Calculated properties

Q: What does DFT (PBEsol) give for L12 Pt3Ag (Pm-3m) (biaxially strained by +1.6% in the (001) plane)?
A: The wavenumber of the lowest-lying optical phonon at the Brillouin zone centre (negative if imaginary) is 112.2 cm^-1.

Task: estimate the HSE06 hybrid DFT result for rhombohedral CaYSeS (R3m) (+1.2% shear, axes [0001] and [1-100]).
Answer: wavenumber of the lowest-lying optical phonon at the Brillouin zone centre (negative if imaginary) 153.1 cm^-1